Calculated properties

r2SCAN+U+rVV10 gives (NH$_4$)$_2$CrF$_6$ [P$\bar{3}$m1] an average volume per atom of 8 Å3/atom. r2SCAN+rVV10 predicts that Cr$_2$Sn$_2$S$_5$ [Pnma] has an average volume per atom of 21 Å3/atom. r2SCAN gives InBN$_2$ [P$\bar{4}$m2] (-1.5% uniaxial strain along [001]) an average volume per atom of 10 Å3/atom. r2SCAN gives LiLa$_2$CuO$_2$S$_2$ [P$\bar{4}$m2] (-0.8% biaxial strain in the (100) plane) an average volume per atom of 17 Å3/atom.